[DFT-r2SCAN] elemental silicon, N at an interstitial site adjacent to H at an interstitial site (N_i–H_i): binding energy (positive if they attract) (H_i(+1) + N_i(-1) → H_i–N_i(0)) = 2.53 eV
[DFT-HSE06] CaSnF6 (calcium tin fluoride) (space group P42/mcm): calculated band gap = 7.51 eV
[PBEsol+DMFT] LaCo2B2 (space group I4/mmm), at 3 GPa: largest lasting moment of a d shell in the paramagnet = 0.030 μB, largest instantaneous moment of a d shell = 1.413 μB, mass enhancement of the quasiparticles = 1.148
[DFT-r2SCAN] TmPtGe (space group Pnma): elastic constant (C44) = 75.2 GPa, elastic constant (C55) = 63.6 GPa, elastic constant (C66) = 45.6 GPa